DFT results

compound & space group & theory & result \\
\hline
PdPt$_6$Zn$_2$ & C2/m, no. 12 & r²SCAN & bare plasma frequency ω$_{pl}$ 5.38 eV; root-mean-square Fermi velocity 4.24 ×10⁵ m/s; resistivity–mean free path product (ρλ) 8.19 ×10⁻¹⁶ Ω m²; lowest plasma frequency ω$_p$ 4.73 eV; Drude plasma energy (maximum over directions) 6.29 eV; figure of merit ρλ along the optimal transport axis 6.31 ×10⁻¹⁶ Ω m² \\
HfWFe$_4$ & F$\bar{4}$3m, no. 216 & r²SCAN & magnetic moment at the Hf site -0.24 Bohr magnetons; magnetic moment at the W site 0.04 Bohr magnetons; magnetic moment at the Fe site 2.50 Bohr magnetons \\